First-principles data

| Formula | Space group | System | Theory | Remark | Result |
|---|---|---|---|---|---|
| Ba2Bi2S5 | C2/m | positive charge carriers (holes) | r2SCAN + spin-orbit coupling | The undoped crystal's own electrons and holes change the coefficient by 10 μV/K or more up to 10¹⁸ per cm³ at 900 K, and the second set's often at heavier doping and lower temperature too. Those values hang on the gap, and on giving electrons and holes the same relaxation time. r2SCAN usually makes a gap too narrow. HSE06 gives these bands a gap of 1.28 eV | max. power factor/τ (Seebeck magnitude ≥ 100 μV/K, T = 300 K) 14 ×10¹⁰ W/(m K² s) |
| TlMoBr5 | P-1 | - | r2SCAN+U+rVV10 | - | modulus of the Mo atomic spin moment with SO coupling 1.65 μ_B; net spin magnetisation including spin-orbit coupling 2.00 μB per formula unit |
| V6CoPd | Pm-3 | - | r²SCAN | metallic, and in good metals electrons carry most of the heat | κ_e (Wiedemann–Franz, 300 K) 6.6 W m⁻¹ K⁻¹; Pugh's ratio B/G 2.10; longitudinal acoustic velocity 6.79 km s⁻¹; shear sound velocity 3.66 km s⁻¹; average acoustic velocity 4.09 km s⁻¹; Debye temperature T_D 517 K; minimum lattice thermal conductivity 1.4 W m⁻¹ K⁻¹ |
| BaAg3Ga2 | Cmcm | - | r²SCAN | - | L* value 80; color coordinate a* 4; CIELAB yellow-blue coordinate b* 1; C* value in CIELAB color space 4 |
| InAl5As3Sb3 | P3m1 | - | r²SCAN | - | C13 31.68 GPa; C33 124.0 GPa; C44 30.94 GPa; ν_H 0.260; empirical Vickers hardness estimate 5.277 GPa; longitudinal acoustic velocity (polycrystalline average) 5.013 km s⁻¹ |
| As2Te3O11 | P-1 | - | r2SCAN+rVV10 | - | K_0 38 GPa |
| Y0.125Ga1.875O3 | C2/m | statistically disordered mixed crystal | HSE | - | calculated band-gap energy (incl. SOC) 4.15 eV; calculated lowest direct bandgap 4.32 eV |
| ordered Mg0.2Zn0.8Ag | P4/mmm | - | r²SCAN | - | number of electrons in occupied 4d states per Ag atom 9.9; occupied Ag 4d band centre relative to E_F -5.40 eV; number of electrons in occupied 3d states per Zn atom 10; occupied Zn 3d band centre relative to E_F -7.83 eV |
| ordered Nb2W0.5Mo0.5 | P-3m1 | - | GGA-PBEsol | - | minimum optical phonon frequency ω_min at the Γ point (imaginary modes negative) 143.6 1/cm; phonon-limited basal-plane resistivity at 300 K 8.881 uOhm cm; ρ_ph(300 K) along c 9.090 uOhm cm; electron-phonon coupling constant λ 0.562; electron MFP at 300 K 7.225 nm |
| ScV2O6 | Cm | - | r2SCAN+U and HSE06 | - | C46 4.8 GPa |
| Au2O(SeO3)2 | Pba2 | interstitial H | HSE | - | (0/+) level relative to the valence band maximum 2.18 eV; (0/+) level's depth below the conduction band minimum 0.82 eV; (-/0) level relative to the valence band maximum 2.50 eV; (-/0) level's depth below the conduction band minimum 0.50 eV |
| RbTlF4 | Pbcm | - | r²SCAN | - | wavenumber of the most intense infrared band 394 1/cm; band strength A of the most intense IR absorption 218 km/mol; IR intensity summed over all modes 1095 km/mol; wavenumber of the highest-lying longitudinal polar phonon 533 1/cm |